Calculated properties

Ti5CuSb2 [I4/mcm, No. 140] by DFT-r2SCAN -> thermal pressure at 300 K (a) 4.3 MPa/K, thermal pressure at 300 K (b) 4.3 MPa/K, thermal pressure at 300 K (c) 3.9 MPa/K
TiMo3S6Te2 [P3m1, No. 156] by PET-OMat-S (machine-learned potential) (remark: doubtful: it includes the strain energy of another functional's geometry) -> formation energy -0.75 eV per atom
InGa [C2/m, No. 12] by DFT-r2SCAN -> quadrupole coupling size (Ga) 23.1 MHz, highest NQR line (Ga) 11.6 MHz
AgCuIn2Te4 [I-42m, No. 121], (100) face, 6.3 Å film by DFT-PBEsol -> surface ionization energy 4.91 eV
C14 Laves phase ZrRe2 by DFT-r2SCAN -> superconducting temperature at other mu star (0.10) 11 K, superconducting temperature at other mu star (0.16) 7.2 K
Ba2BiInS5 [Cmc2_1, No. 36], europium-for-bismuth substitution, in the growth that favours it most by r²SCAN+rVV10 with HSE06 band edges -> formation energy with Fermi level at valence band top (charge 0) 0.16 eV, formation energy with Fermi level at valence band top (charge -1) 1.40 eV
HfGeTe3 [Pnma, No. 62] by G0W0@r²SCAN -> electrons' onset of fast impact ionisation by G0W0 3.73 eV, calculated band gap by G0W0, as the ionisation rates use it 0.59 eV, holes' onset of fast impact ionisation by G0W0 3.1 eV, lifetime of electrons 15 eV above the conduction bottom by G0W0 0.46 fs
Sn2OBrF [Cmme, No. 67] by r²SCAN+SOC -> valence spin splitting 0.00 meV, valence spin splitting coefficient α 0.00 eV Å, conduction spin splitting 0.00 meV, conduction spin splitting coefficient α 0.00 eV Å